the Pd-Pt-Ga compound PdPt3Ga2 (Pmc21, #26) was studied in r²SCAN, where its Ga 4p electron count per atom (filled states) equals 2.2 and its Ga 4p-band center vs. EF (occupied states) equals -4.52 eV.
indium orthoarsenate (Pnma, #62) was studied in r²SCAN, where its In 5s electron count per atom (filled states) equals 0.5, its barycentre of the filled part of the In 5s band referenced to the valence band edge Ev equals -5.18 eV, its In 5p electron count per atom (filled states) equals 0.7, its barycentre of the filled part of the In 5p band referenced to the valence band edge Ev equals -3.48 eV, its As 4s electron count per atom (filled states) equals 0.6 and its barycentre of the filled part of the As 4s band referenced to the valence band edge Ev equals -8.16 eV.
the iridium copper boride Ir4CuB3 (Pmmm, #47) was studied in r²SCAN, where its Ir 5d electron count per atom (filled states) equals 7.9, its Ir 5d-band center vs. EF (occupied states) equals -3.90 eV, its Cu 3d electron count per atom (filled states) equals 9.7, its Cu 3d-band center vs. EF (occupied states) equals -2.55 eV, its B 2p electron count per atom (filled states) equals 2.5 and its B 2p-band center vs. EF (occupied states) equals -5.42 eV.
the calcium gold oxide Ca3AuO (Pm-3m, #221) was studied in r²SCAN, where its Au 5d electron count per atom (filled states) equals 9.8, its Au 5d-band center vs. EF (occupied states) equals -4.44 eV, its O 2p electron count per atom (filled states) equals 5.5 and its O 2p-band center vs. EF (occupied states) equals -5.05 eV.
the Ta-Ru compound TaRu3 (P63/mmc, #194) was studied in r²SCAN, where its Ta 5d electron count per atom (filled states) equals 3.7, its Ta 5d-band center vs. EF (occupied states) equals -2.92 eV, its Ru 4d electron count per atom (filled states) equals 7.2 and its Ru 4d-band center vs. EF (occupied states) equals -2.70 eV.
V2CuGa (P4/mmm) was studied in r²SCAN, where its Ga 4p electron count per atom (filled states) equals 2.7 and its Ga 4p-band center vs. EF (occupied states) equals -3.19 eV.
Within r²SCAN, the calcium nickel germanide Ca5Ni6Ge6 (Im-3m, #229) is found to have a Ni 3d electron count per atom (filled states) of 9.0, a Ni 3d-band center vs. EF (occupied states) of -1.78 eV, a Ge 4s electron count per atom (filled states) of 1.6, a Ge 4s-band center vs. EF (occupied states) of -8.83 eV, a Ge 4p electron count per atom (filled states) of 3.5 and a Ge 4p-band center vs. EF (occupied states) of -3.06 eV.
the Mn-Au-Zn compound MnAu2Zn2 (C2/m, #12) was studied in r²SCAN, where its Mn 3d electron count per atom (filled states) equals 5.6, its Mn 3d-band center vs. EF (occupied states) equals -3.46 eV, its Au 5d electron count per atom (filled states) equals 9.7, its Au 5d-band center vs. EF (occupied states) equals -5.27 eV, its Zn 3d electron count per atom (filled states) equals 10 and its Zn 3d-band center vs. EF (occupied states) equals -7.83 eV.
ZrSnO4 (I41/a) was studied in r²SCAN, where its O 2p electron count per atom (filled states) equals 5.0 and its barycentre of the filled part of the O 2p band referenced to the valence band edge Ev equals -2.10 eV.
Within r²SCAN, TiRhAs (P-62m) is found to have an As 4p electron count per atom (filled states) of 3.7 and an As 4p-band center vs. EF (occupied states) of -4.92 eV.
the cesium strontium neptunium selenide Cs3Sr2NpSe6 (C2/m, #12) was studied in r2SCAN+rVV10, where its Cs 5p electron count per atom (filled states) equals 6.0, its barycentre of the filled part of the Cs 5p band referenced to the valence band edge Ev equals -8.16 eV, its Np 6d electron count per atom (filled states) equals 2.5, its Np 5f electron count per atom (filled states) equals 3.9, its barycentre of the filled part of the Np 5f band referenced to the valence band edge Ev equals -0.87 eV and its Se 4p electron count per atom (filled states) equals 5.0.
the lead hafnium sulfide PbHfS3 (Pnma, #62) was studied in r²SCAN, where its Pb 6s electron count per atom (filled states) equals 1.9, its barycentre of the filled part of the Pb 6s band referenced to the valence band edge Ev equals -6.69 eV, its Pb 6p electron count per atom (filled states) equals 1.5, its Hf 5d electron count per atom (filled states) equals 2.5, its S 3p electron count per atom (filled states) equals 4.7 and its barycentre of the filled part of the S 3p band referenced to the valence band edge Ev equals -2.24 eV.
Within r2SCAN+rVV10, C10H12N2O3S (P-1, #2) is found to have a N 2p electron count per atom (filled states) of 3.7, a barycentre of the filled part of the N 2p band referenced to the valence band edge Ev of -5.56 eV, a S 3p electron count per atom (filled states) of 1.4 and a barycentre of the filled part of the S 3p band referenced to the valence band edge Ev of -7.80 eV.
KAgMn2Br6 (C2/c) was studied in r2SCAN+U+rVV10, where its Br 4p electron count per atom (filled states) equals 5.6 and its barycentre of the filled part of the Br 4p band referenced to the valence band edge Ev equals -2.04 eV.
Within r2SCAN+rVV10, the strontium gold arsenide Sr8AuAs5 (I-4, #82) is found to have an Au 5d electron count per atom (filled states) of 9.9, a barycentre of the filled part of the Au 5d band referenced to the valence band edge Ev of -4.15 eV, an As 4s electron count per atom (filled states) of 1.8, a barycentre of the filled part of the As 4s band referenced to the valence band edge Ev of -9.06 eV, an As 4p electron count per atom (filled states) of 4.9 and a barycentre of the filled part of the As 4p band referenced to the valence band edge Ev of -0.97 eV.
Within r²SCAN, the lanthanum copper silicide La4Cu3Si (Pmm2, #25) is found to have a Si 3p electron count per atom (filled states) of 3.1 and a Si 3p-band center vs. EF (occupied states) of -1.96 eV.
Ti5As2S (Pbam, #55) was studied in r²SCAN, where its Ti 3d electron count per atom (filled states) equals 3.1, its Ti 3d-band center vs. EF (occupied states) equals -2.01 eV, its As 4s electron count per atom (filled states) equals 1.5, its As 4s-band center vs. EF (occupied states) equals -12.28 eV, its As 4p electron count per atom (filled states) equals 3.9 and its As 4p-band center vs. EF (occupied states) equals -4.36 eV.
SrSnOTe (Pbcm, #57) was studied in r2SCAN+rVV10, where its Sn 5s electron count per atom (filled states) equals 1.5, its barycentre of the filled part of the Sn 5s band referenced to the valence band edge Ev equals -5.38 eV, its Sn 5p electron count per atom (filled states) equals 1.7, its barycentre of the filled part of the Sn 5p band referenced to the valence band edge Ev equals -3.06 eV, its O 2p electron count per atom (filled states) equals 5.1 and its barycentre of the filled part of the O 2p band referenced to the valence band edge Ev equals -3.73 eV.
the La-Cu-Ga compound La12Cu5Ga (Immm, #71) was studied in r²SCAN, where its Ga 4s electron count per atom (filled states) equals 1.2, its Ga 4s-band center vs. EF (occupied states) equals -5.90 eV, its Ga 4p electron count per atom (filled states) equals 2.1 and its Ga 4p-band center vs. EF (occupied states) equals -1.35 eV.
the Co-Ir-Ga-Al compound CoIrGaAl (F-43m, #216) was studied in r²SCAN, where its Ga 4p electron count per atom (filled states) equals 2.3, its Ga 4p-band center vs. EF (occupied states) equals -4.79 eV, its Al 3p electron count per atom (filled states) equals 2.2 and its Al 3p-band center vs. EF (occupied states) equals -4.80 eV.
the potassium barium bismuth oxide KBaBiO4 (I4mm, #107) was studied in r²SCAN, where its K 3p electron count per atom (filled states) equals 6.0, its barycentre of the filled part of the K 3p band referenced to the valence band edge Ev equals -11.70 eV, its Ba 5p electron count per atom (filled states) equals 5.9, its barycentre of the filled part of the Ba 5p band referenced to the valence band edge Ev equals -10.45 eV, its Bi 6s electron count per atom (filled states) equals 1.0 and its barycentre of the filled part of the Bi 6s band referenced to the valence band edge Ev equals -8.37 eV.
ZrPtAl (P-62m) was studied in r²SCAN, where its Zr 4d electron count per atom (filled states) equals 3.0, its Zr 4d-band center vs. EF (occupied states) equals -2.45 eV, its Pt 5d electron count per atom (filled states) equals 8.9, its Pt 5d-band center vs. EF (occupied states) equals -4.21 eV, its Al 3p electron count per atom (filled states) equals 2.4 and its Al 3p-band center vs. EF (occupied states) equals -3.24 eV.
the Mg-Ag-Zn compound Mg16AgZn12 (Cm, #8) was studied in r²SCAN, where its Ag 4d electron count per atom (filled states) equals 9.9, its Ag 4d-band center vs. EF (occupied states) equals -5.55 eV, its Zn 3d electron count per atom (filled states) equals 10 and its Zn 3d-band center vs. EF (occupied states) equals -7.70 eV.
La4AgAl (P21/m) was studied in r²SCAN, where its Al 3p electron count per atom (filled states) equals 2.0 and its Al 3p-band center vs. EF (occupied states) equals -1.33 eV.
Within r²SCAN, the Rh-Pt-Zn compound Rh2Pt6Zn (C2/m, #12) is found to have a Rh 4d electron count per atom (filled states) of 8.3, a Rh 4d-band center vs. EF (occupied states) of -2.61 eV, a Pt 5d electron count per atom (filled states) of 8.9, a Pt 5d-band center vs. EF (occupied states) of -3.53 eV, a Zn 3d electron count per atom (filled states) of 10 and a Zn 3d-band center vs. EF (occupied states) of -7.21 eV.
Within r2SCAN+rVV10, the rubidium thallium vanadium selenide Rb2TlVSe4 (I-42m, #121) is found to have a Rb 4p electron count per atom (filled states) of 6.0, a barycentre of the filled part of the Rb 4p band referenced to the valence band edge Ev of -10.39 eV, a Tl 6s electron count per atom (filled states) of 1.8, a barycentre of the filled part of the Tl 6s band referenced to the valence band edge Ev of -4.01 eV, a Tl 6p electron count per atom (filled states) of 1.1 and a V 3d electron count per atom (filled states) of 3.7.
the potassium yttrium zirconium sulfide K2Y2ZrS6 (C2/m, #12) was studied in r2SCAN+rVV10, where its K 3p electron count per atom (filled states) equals 6.0, its barycentre of the filled part of the K 3p band referenced to the valence band edge Ev equals -12.83 eV, its Y 4d electron count per atom (filled states) equals 1.8, its Zr 4d electron count per atom (filled states) equals 2.5, its S 3p electron count per atom (filled states) equals 4.8 and its barycentre of the filled part of the S 3p band referenced to the valence band edge Ev equals -1.66 eV.
Within r²SCAN, the scandium gallium antimonide Sc5GaSb2 (I4/mcm, #140) is found to have a Sb 5s electron count per atom (filled states) of 1.5, a Sb 5s-band center vs. EF (occupied states) of -10.19 eV, a Sb 5p electron count per atom (filled states) of 4.0 and a Sb 5p-band center vs. EF (occupied states) of -3.44 eV.
SrUO2(TeO3)2 (C2/m) was studied in r2SCAN+rVV10, where its U 6d electron count per atom (filled states) equals 1.7, its barycentre of the filled part of the U 6d band referenced to the valence band edge Ev equals -3.39 eV, its U 5f electron count per atom (filled states) equals 2.6, its barycentre of the filled part of the U 5f band referenced to the valence band edge Ev equals -1.78 eV, its Te 5s electron count per atom (filled states) equals 1.4 and its barycentre of the filled part of the Te 5s band referenced to the valence band edge Ev equals -7.63 eV.
the barium mercury bromide Ba2HgBr6 (P21/c, #14) was studied in r2SCAN+rVV10, where its Ba 5p electron count per atom (filled states) equals 6.0, its barycentre of the filled part of the Ba 5p band referenced to the valence band edge Ev equals -11.56 eV, its Hg 5d electron count per atom (filled states) equals 10, its barycentre of the filled part of the Hg 5d band referenced to the valence band edge Ev equals -5.66 eV, its Br 4p electron count per atom (filled states) equals 5.7 and its barycentre of the filled part of the Br 4p band referenced to the valence band edge Ev equals -1.49 eV.
Within r2SCAN+U, the thallium copper zirconium fluoride TlCuZrF7 (Cmcm, #63) is found to have a Zr 4d electron count per atom (filled states) of 1.5, a barycentre of the filled part of the Zr 4d band referenced to the valence band edge Ev of -3.86 eV, a F 2p electron count per atom (filled states) of 5.6 and a barycentre of the filled part of the F 2p band referenced to the valence band edge Ev of -2.85 eV.
the La-Co-Bi compound La3CoBi (Pm, #6) was studied in r2SCAN+rVV10, where its La 5d electron count per atom (filled states) equals 2.3, its La 5d-band center vs. EF (occupied states) equals -1.84 eV, its La 4f electron count per atom (filled states) equals 0.2, its La 4f-band center vs. EF (occupied states) equals -1.48 eV, its Co 3d electron count per atom (filled states) equals 7.9 and its Co 3d-band center vs. EF (occupied states) equals -1.96 eV.